| Compound | Symmetry | Functional | Result |
|---|---|---|---|
| AgPdSe2 | R-3m | r²SCAN | E_hull 54 meV per atom; cohesive energy 3.23 eV/atom; DOS at E_F 0.45 per eV per atom; unrenormalised electronic heat capacity coefficient 4.28 mJ/(mol K²); density 7.90 g/cm^3 |
| Ni₃Sb₂ | Ibam | r²SCAN | E_hull 84 meV per atom; cohesive energy 3.93 eV/atom; DOS at E_F 0.42 per eV per atom; unrenormalised electronic heat capacity coefficient 4.95 mJ/(mol K²); density 8.86 g/cm^3; SOC-corrected formation energy -0.116 eV/atom |
| NiHf₂ | I4/mcm | r²SCAN | constant-volume heat capacity at 50 K 31.2 J/(mol K); constant-volume heat capacity at 100 K 56.7 J/(mol K); constant-volume heat capacity at 200 K 69.3 J/(mol K); constant-volume heat capacity at 298 K 72.3 J/(mol K); constant-volume heat capacity at 600 K 74.1 J/(mol K); constant-volume heat capacity at 1000 K 74.7 J/(mol K) |
| CaYIn2 | P4/mmm | r²SCAN | E_hull 9 meV per atom; cohesive energy 3.34 eV/atom; DOS at E_F 0.47 per eV per atom; unrenormalised electronic heat capacity coefficient 4.48 mJ/(mol K²); density 5.45 g/cm^3 |